{"compound": "PbS2", "space_group": "Pa-3", "method": "HSE06 hybrid DFT", "cell volume (Z = 4) [Å³]": 333.9}
{"compound": "Ni3N", "space_group": "Pm-3m", "method": "r2SCAN meta-GGA", "cell volume [Å³]": 48.44, "number of formula units Z": 1, "volume per atom [Å³]": 12.11}
{"compound": "CdPtGe", "space_group": "Pnma", "method": "GGA-PBEsol", "cell volume [Å³]": 209.5, "number of atoms in the cell": 12}
{"compound": "Li4CuCoO4", "space_group": "P2/m", "method": "GGA-PBE", "cell volume [Å³]": 95.55, "number of formula units Z": 1, "volume per atom [Å³]": 9.555}